DFT-r2SCAN gives monoclinic Sr6Te4O12Br4 [#12] an E_f of -2.24 eV per atom.
PET-MAD-S 1.6 (machine-learned potential) predicts that cubic Pd4SnBi intermetallic [#216] has an E_f of -0.10 eV per atom.
DFT-r2SCAN predicts that monoclinic Ta8MoGa2Sn intermetallic [#15] has an E_f of -0.13 eV per atom.
DFT-r2SCAN gives tetragonal hafnium gold antimonide Hf2AuSb3 [#115] an E_f of -0.47 eV per atom.